KLuMo2O8 [Pbcn] by r2SCAN shifted to the HSE06 gap → onset of direct absorption at 1 per μm 5.17 eV, calculated onset above band gap 0.19 eV, onset of direct absorption at 10 per μm 5.43 eV, direct absorption at 589 nm 0.00 per μm, efficiency of an ideal solar cell 0.5 μm thick by direct absorption 0.0 %
In2BiTe [#166] by r2SCAN+rVV10 → formation energy -0.19 eV/atom